Simulation summary

rhombohedral SrLa₂HfO₆ (space group R3) | DFT (r2SCAN) | highest longitudinal piezoelectric constant e 1.30 C/m2 | maximum longitudinal piezoelectric coefficient d33* 11.7 pC/N | largest shear piezoelectric modulus d 10.4 pC/N | magnitude of the hydrostatic piezoelectric coefficient dh 10.4 pC/N | maximum longitudinal g coefficient 61.8 mV m/N | largest electromechanical coupling k_t² 7.6 %
orthorhombic rubidium pentasulfide (Rb₂S₅) (space group P2₁2₁2₁) | r2SCAN+rVV10 and r2SCAN | highest longitudinal piezoelectric constant e 0.01 C/m2 | maximum longitudinal piezoelectric coefficient d33* 0.8 pC/N | magnitude of the hydrostatic piezoelectric coefficient dh 0.0 pC/N | largest electromechanical coupling k_t² 0.0 % | max. thickness-shear k² 0.4 % | largest thin-film piezoelectric coefficient e31,f 0.08 C/m2
tetragonal perovskite bismuth cobaltite | r2SCAN+U and HSE06 | highest longitudinal piezoelectric constant e 3.90 C/m2 | maximum longitudinal piezoelectric coefficient d33* 78.6 pC/N | largest shear piezoelectric modulus d 194 pC/N | magnitude of the hydrostatic piezoelectric coefficient dh 19.3 pC/N | maximum longitudinal g coefficient 126 mV m/N | largest electromechanical coupling k_t² 32.4 %
monoclinic LaNiTeO₆ (space group C2) | r2SCAN+U and HSE06 | highest longitudinal piezoelectric constant e 0.61 C/m2 | maximum longitudinal piezoelectric coefficient d33* 7.5 pC/N | largest shear piezoelectric modulus d 17.0 pC/N | magnitude of the hydrostatic piezoelectric coefficient dh 1.8 pC/N | maximum longitudinal g coefficient 46.3 mV m/N | largest electromechanical coupling k_t² 1.0 %
orthorhombic Hg₂BeTe₃ (space group Cmc2₁) | r2SCAN+rVV10 and r2SCAN | highest longitudinal piezoelectric constant e 0.14 C/m2 | maximum longitudinal piezoelectric coefficient d33* 3.7 pC/N | largest shear piezoelectric modulus d 8.5 pC/N | magnitude of the hydrostatic piezoelectric coefficient dh 0.9 pC/N | maximum longitudinal g coefficient 25.9 mV m/N | largest electromechanical coupling k_t² 0.2 %